Simulation summary

formula, space group, method, result
RuVZr, Imma, r²SCAN, free-carrier plasma energy without interband screening 4.00 eV; minimum Drude plasma frequency over polarization directions 3.78 eV; lowest plasmon excitation energy 10.34 eV; solar absorptivity of the opaque material 37 %; T_vis of a 10 nm film 13 %; spectral width of the hyperbolic regime 0.00 eV
Ni5GeP, P4/mmm, r²SCAN, free-carrier plasma energy without interband screening 3.72 eV; minimum Drude plasma frequency over polarization directions 3.63 eV; lowest plasmon excitation energy 20.57 eV; LSPR quality factor −ε′/ε″ (λ = 633 nm) 0.33; solar absorptivity of the opaque material 39 %; T_vis of a 10 nm film 25 %
InPd12Mg3, P4/mmm, r²SCAN, free-carrier plasma energy without interband screening 4.60 eV; minimum Drude plasma frequency over polarization directions 4.24 eV; LSPR quality factor −ε′/ε″ (λ = 633 nm) 0.27; solar absorptivity of the opaque material 33 %; T_vis of a 10 nm film 24 %; spectral width of the hyperbolic regime 0.00 eV
EuPt4B, P6/mmm, r²SCAN, free-carrier plasma energy without interband screening 3.59 eV; minimum Drude plasma frequency over polarization directions 3.05 eV; LSPR quality factor −ε′/ε″ (λ = 633 nm) 0.07; solar absorptivity of the opaque material 40 %; T_vis of a 10 nm film 24 %; mean imaginary part of the interband dielectric function from 800 to 2500 nm 40
Dy7Ir2Te2, Imm2, r²SCAN, free-carrier plasma energy without interband screening 1.38 eV; minimum Drude plasma frequency over polarization directions 0.86 eV; lowest plasmon excitation energy 15.00 eV; solar absorptivity of the opaque material 51 %; T_vis of a 10 nm film 41 %; spectral width of the hyperbolic regime 0.00 eV
Mg3RhIn3, C2/m, r²SCAN, free-carrier plasma energy without interband screening 4.62 eV; minimum Drude plasma frequency over polarization directions 3.60 eV; lowest plasmon excitation energy 12.06 eV; LSPR quality factor −ε′/ε″ (λ = 633 nm) 0.44; solar absorptivity of the opaque material 30 %; T_vis of a 10 nm film 17 %
Pt3PdCa2Sb4, P-4m2, r²SCAN, free-carrier plasma energy without interband screening 4.12 eV; minimum Drude plasma frequency over polarization directions 3.60 eV; lowest plasmon excitation energy 13.93 eV; LSPR quality factor −ε′/ε″ (λ = 633 nm) 0.56; solar absorptivity of the opaque material 42 %; T_vis of a 10 nm film 47 %
SnAl2Y2, Cmmm, r²SCAN, free-carrier plasma energy without interband screening 3.93 eV; minimum Drude plasma frequency over polarization directions 2.94 eV; lowest plasmon excitation energy 14.48 eV; LSPR quality factor −ε′/ε″ (λ = 633 nm) 0.09; solar absorptivity of the opaque material 43 %; T_vis of a 10 nm film 20 %
AlGa2La8, Immm, r²SCAN, free-carrier plasma energy without interband screening 2.46 eV; minimum Drude plasma frequency over polarization directions 2.36 eV; lowest plasmon excitation energy 10.87 eV; LSPR quality factor −ε′/ε″ (λ = 633 nm) 0.42; solar absorptivity of the opaque material 33 %; T_vis of a 10 nm film 19 %
C14 Laves phase Os2Lu, -, r²SCAN, free-carrier plasma energy without interband screening 4.03 eV; minimum Drude plasma frequency over polarization directions 3.31 eV; lowest plasmon excitation energy 16.27 eV; LSPR quality factor −ε′/ε″ (λ = 633 nm) 0.06; solar absorptivity of the opaque material 37 %; T_vis of a 10 nm film 15 %
AlAg6Mg2, P4_2/mnm, r²SCAN, free-carrier plasma energy without interband screening 6.19 eV; minimum Drude plasma frequency over polarization directions 5.78 eV; lowest plasmon excitation energy 7.94 eV; LSPR quality factor −ε′/ε″ (λ = 633 nm) 1.5; solar absorptivity of the opaque material 21 %; T_vis of a 10 nm film 32 %
IrTa, P2_1/m, r²SCAN, free-carrier plasma energy without interband screening 5.38 eV; minimum Drude plasma frequency over polarization directions 4.05 eV; lowest plasmon excitation energy 15.37 eV; solar absorptivity of the opaque material 44 %; T_vis of a 10 nm film 20 %; spectral width of the hyperbolic regime 0.00 eV
Ru3Ta, Pm-3m, r²SCAN, free-carrier plasma energy without interband screening 7.96 eV; lowest plasmon excitation energy 10.48 eV; LSPR quality factor −ε′/ε″ (λ = 633 nm) 0.28; solar absorptivity of the opaque material 30 %; T_vis of a 10 nm film 21 %; mean imaginary part of the interband dielectric function from 800 to 2500 nm 48
AlAg2BaTe4, I-42m, r²SCAN+rVV10, free-carrier plasma energy without interband screening 1.92 eV; minimum Drude plasma frequency over polarization directions 1.52 eV; lowest plasmon excitation energy 12.84 eV; solar absorptivity of the opaque material 74 %; T_vis of a 10 nm film 68 %; spectral width of the hyperbolic regime 0.00 eV
Ni2ZnAl, P4/mmm, r²SCAN, free-carrier plasma energy without interband screening 6.34 eV; lowest plasmon excitation energy 16.63 eV; LSPR quality factor −ε′/ε″ (λ = 633 nm) 0.47; solar absorptivity of the opaque material 36 %; T_vis of a 10 nm film 40 %; spectral width of the hyperbolic regime 0.00 eV
Y4SbTe3, Pm-3m, r²SCAN+rVV10, free-carrier plasma energy without interband screening 5.01 eV; lowest plasmon excitation energy 15.99 eV; solar absorptivity of the opaque material 51 %; T_vis of a 10 nm film 66 %; mean imaginary part of the interband dielectric function from 800 to 2500 nm 2.4
Al2YLa, Imm2, r²SCAN, free-carrier plasma energy without interband screening 3.41 eV; minimum Drude plasma frequency over polarization directions 3.22 eV; lowest plasmon excitation energy 12.73 eV; LSPR quality factor −ε′/ε″ (λ = 633 nm) 0.09; solar absorptivity of the opaque material 41 %; T_vis of a 10 nm film 20 %
PdIrMg2, P4/mmm, r²SCAN, free-carrier plasma energy without interband screening 5.85 eV; minimum Drude plasma frequency over polarization directions 5.21 eV; lowest plasmon excitation energy 15.12 eV; LSPR quality factor −ε′/ε″ (λ = 633 nm) 0.25; solar absorptivity of the opaque material 35 %; T_vis of a 10 nm film 23 %
IrMgB, P6_222, r²SCAN, free-carrier plasma energy without interband screening 2.06 eV; lowest plasmon excitation energy 20.62 eV; solar absorptivity of the opaque material 53 %; T_vis of a 10 nm film 25 %; spectral width of the hyperbolic regime 0.00 eV; mean imaginary part of the interband dielectric function from 800 to 2500 nm 18
CuNiMn2Sb2, R3m, r²SCAN, free-carrier plasma energy without interband screening 4.70 eV; lowest plasmon excitation energy 15.20 eV; solar absorptivity of the opaque material 52 %; T_vis of a 10 nm film 30 %; spectral width of the hyperbolic regime 0.00 eV; mean imaginary part of the interband dielectric function from 800 to 2500 nm 9.8
Al2VTi3C2, P3m1, r²SCAN, free-carrier plasma energy without interband screening 3.15 eV; minimum Drude plasma frequency over polarization directions 2.02 eV; lowest plasmon excitation energy 17.31 eV; solar absorptivity of the opaque material 49 %; T_vis of a 10 nm film 28 %; spectral width of the hyperbolic regime 0.00 eV
ZnCu2Ta, P4mm, r²SCAN, free-carrier plasma energy without interband screening 6.22 eV; minimum Drude plasma frequency over polarization directions 5.85 eV; lowest plasmon excitation energy 15.42 eV; LSPR quality factor −ε′/ε″ (λ = 633 nm) 0.57; solar absorptivity of the opaque material 36 %; T_vis of a 10 nm film 40 %
SnAu6Mg2, C2/m, r²SCAN, free-carrier plasma energy without interband screening 6.23 eV; minimum Drude plasma frequency over polarization directions 5.99 eV; LSPR quality factor −ε′/ε″ (λ = 633 nm) 0.91; solar absorptivity of the opaque material 25 %; T_vis of a 10 nm film 25 %; spectral width of the hyperbolic regime 0.00 eV
TiZnAl, P-6m2, r²SCAN, free-carrier plasma energy without interband screening 3.38 eV; minimum Drude plasma frequency over polarization directions 2.12 eV; lowest plasmon excitation energy 15.95 eV; solar absorptivity of the opaque material 49 %; T_vis of a 10 nm film 33 %; spectral width of the hyperbolic regime 0.00 eV
Y8GeP3Te4, R-3m, r²SCAN+rVV10, free-carrier plasma energy without interband screening 3.65 eV; minimum Drude plasma frequency over polarization directions 2.67 eV; lowest plasmon excitation energy 1.24 eV; optical transparency window width ΔE above the plasmon 0.08 eV; solar absorptivity of the opaque material 63 %; T_vis of a 10 nm film 52 %
PtSbAs, P2_1/c, r²SCAN, free-carrier plasma energy without interband screening 2.42 eV; minimum Drude plasma frequency over polarization directions 2.20 eV; lowest plasmon excitation energy 18.98 eV; solar absorptivity of the opaque material 49 %; T_vis of a 10 nm film 16 %; spectral width of the hyperbolic regime 0.00 eV
Ag2AsS3, Imm2, r²SCAN, free-carrier plasma energy without interband screening 2.59 eV; minimum Drude plasma frequency over polarization directions 0.34 eV; lowest plasmon excitation energy 16.25 eV; solar absorptivity of the opaque material 70 %; T_vis of a 10 nm film 74 %; spectral width of the hyperbolic regime 1.03 eV
TaScC2, R-3m, r²SCAN, free-carrier plasma energy without interband screening 3.72 eV; minimum Drude plasma frequency over polarization directions 3.56 eV; lowest plasmon excitation energy 17.61 eV; solar absorptivity of the opaque material 51 %; T_vis of a 10 nm film 31 %; spectral width of the hyperbolic regime 0.00 eV
Zn7Au4Ba3, C2/m, r²SCAN, free-carrier plasma energy without interband screening 3.60 eV; minimum Drude plasma frequency over polarization directions 2.78 eV; lowest plasmon excitation energy 9.55 eV; LSPR quality factor −ε′/ε″ (λ = 633 nm) 0.52; solar absorptivity of the opaque material 35 %; T_vis of a 10 nm film 29 %
Zn3La7, C2/m, r²SCAN, free-carrier plasma energy without interband screening 2.35 eV; minimum Drude plasma frequency over polarization directions 1.98 eV; lowest plasmon excitation energy 11.02 eV; LSPR quality factor −ε′/ε″ (λ = 633 nm) 0.49; solar absorptivity of the opaque material 32 %; T_vis of a 10 nm film 20 %
ScAgIn, P-62m, r²SCAN, free-carrier plasma energy without interband screening 2.85 eV; minimum Drude plasma frequency over polarization directions 1.52 eV; lowest plasmon excitation energy 11.61 eV; LSPR quality factor −ε′/ε″ (λ = 633 nm) 0.18; solar absorptivity of the opaque material 43 %; T_vis of a 10 nm film 28 %
BaPdBi, P-6m2, r²SCAN+rVV10, free-carrier plasma energy without interband screening 4.02 eV; minimum Drude plasma frequency over polarization directions 1.99 eV; lowest plasmon excitation energy 1.61 eV; optical transparency window width ΔE above the plasmon 0.00 eV; solar absorptivity of the opaque material 53 %; T_vis of a 10 nm film 44 %